MACE-MPA-0 (machine-learned potential) predicts that NbPS (space group Immm) has a volume of the conventional unit cell of 195.4 Å³, a number of formula units Z of 4 and a volume per atom of 16.29 Å³. r2SCAN meta-GGA predicts that CuO$_{4}$S (space group I-4, #82) has a volume of the unit cell of 151.4 Å³, a number of formula units Z of 2 and a volume per atom of 12.61 Å³.